Simulation summary

formula; symmetry; case; method; remark; result
orthorhombic SmBS3; Pna21; -; DFT-r2SCAN; 4f levels left out; "linear pressure coefficient of E_g -0.9 meV/GPa; calculated volumetric deformation potential of the energy gap 0.05 eV; calculated hydrostatic deformation potential of the lowest direct gap (dE/d ln V) 1.03 eV; bulk modulus (K) 59.3 GPa"
orthorhombic RbAuPaTe3; Cmcm; -; r²SCAN+rVV10; -; "m_e*[100] 2.7 mₑ; electron effective mass along b 17 mₑ; conduction-band effective mass along c 29 mₑ"
triclinic C4N5Se3; P-1; (001) plane strained biaxially by -2%; r²SCAN+D3(BJ); doubtful: the average over energy may be far from the value at the Fermi level itself, and can even change the other way; electronic DOS in a window of about ±0.4 eV centered on the Fermi energy 0.178 states/eV per atom
trigonal ordered TiS1.5Te0.5; P3m1; 4 GPa; r²SCAN+rVV10; -; electronic DOS in a window of about ±0.2 eV centered on the Fermi energy 0.313 states/eV per atom
trigonal CaVSbO6; P-31c; -; DFT-r2SCAN; -; "principal EFG component V_zz at the O site 5.09 ×10²¹ V/m²; η_Q(O) 0.58; absolute value of the nuclear quadrupole coupling constant of oxygen 3.15 MHz; O NQR frequency ν_NQR (highest line) 0.892 MHz"
triclinic InSe3; P1; p-type carriers; HSE06 with spin–orbit coupling; -; "max. power factor/τ (T = 300 K) 11 ×10¹⁰ W/(m K² s); max. power factor/τ (T = 600 K) 19 ×10¹⁰ W/(m K² s); max. power factor/τ (T = 900 K) 23 ×10¹⁰ W/(m K² s)"
cubic Ba4Ag; Pm-3m; -; DFT-r2SCAN; -; "avg. Bader charge (Ba) 0.43 e; avg. Bader charge (Ag) -1.72 e"
orthorhombic RaUSi2O8; Cmcm; -; r²SCAN with spin–orbit coupling; -; "spin splitting of the valence band 0.00 meV; linear-in-k valence-band spin-splitting parameter 0.00 eV Å; spin splitting of the conduction band 0.00 meV; conduction band spin splitting parameter α_c 0.00 eV Å"